First-principles data

r²SCAN run on orthorhombic PdNiSi2 (Pmm2) finished: unit cell volume (4 atoms) = 51.33 Å³
r²SCAN run on monoclinic MnPd3Cu (C2/c) finished: unit cell volume = 285.2 Å³, number of atoms in the cell = 20, volume per atom = 14.26 Å³
BLYP run on rhombohedral HfSiC2 (R3m) finished: unit cell volume (hexagonal axes) = 164.8 Å³, number of formula units Z = 3, volume per atom = 13.73 Å³
OFR2 run on Ru3PtNiAl5 (P4mm) finished: volume of the unit cell = 130.9 Å³, number of atoms in the cell = 10
r²SCAN run on cubic ScB12 (Fm-3m) finished: cell volume (52 atoms) = 405.1 Å³
GGA-PBEsol run on Mo2CAl (P-6m2) finished: cell volume V = 51.50 Å³, number of atoms in the cell = 4, volume per atom = 12.88 Å³
r²SCAN run on TbAu2Si2 (I4/mmm) finished: unit cell volume (Z = 2) = 183.5 Å³
r²SCAN run on orthorhombic Li2SbAs (P212121) finished: unit cell volume = 340.0 Å³, number of formula units Z = 4
r²SCAN run on Sr2InTaO6 (P21/c) finished: volume of the conventional unit cell (Z = 2) = 268.4 Å³
LDA run on monoclinic W3Ag (P2/m) finished: unit cell volume = 62.26 Å³, number of formula units Z = 1
r2SCAN+rVV10 run on tetragonal Nb3Rh2Bi2 (P4/mmm) finished: unit cell volume (7 atoms) = 148.5 Å³, volume per atom = 21.21 Å³
HSE run on MgCu2SiTe4 (I-42m) finished: cell volume V = 448.5 Å³, number of atoms in the cell = 16, volume per atom = 28.03 Å³
r2SCAN+rVV10 run on orthorhombic CsRbCu4F12 (Pmn21) finished: cell volume V = 510.8 Å³, number of formula units Z = 2, volume per atom = 14.19 Å³
GFN1-xTB (tight binding) run on monoclinic TaNb10 (C2/m) finished: unit cell volume (Z = 2) = 413.9 Å³, volume per atom = 18.81 Å³
r²SCAN run on hexagonal YCuPb (P63mc) finished: unit cell volume (Z = 2) = 134.4 Å³, volume per atom = 22.40 Å³
r²SCAN run on Ca3IrO6 (P21/c) finished: unit-cell volume = 255.4 Å³, number of formula units Z = 2